Computed values

orthorhombic LaSi5 in Immm, #71 was studied in PET-OMAD-S (machine-learned potential), where its unit cell volume (Z = 2) equals 213.4 Å³.
orthorhombic tin hexathiohypodiphosphate in Cmc21, #36 was studied in HSEsol, where its unit cell volume (40 atoms) equals 1019 Å³.
Within r2SCAN meta-GGA, orthorhombic YAuGeS3 in Cmcm, #63 is found to have a cell volume of 547.9 Å³ and a number of atoms in the cell of 24.
cubic NaLiTe in F-43m, #216 was studied in PET-MAD-S 1.6 (machine-learned potential), where its unit cell volume equals 331.7 Å³ and its number of formula units Z equals 4.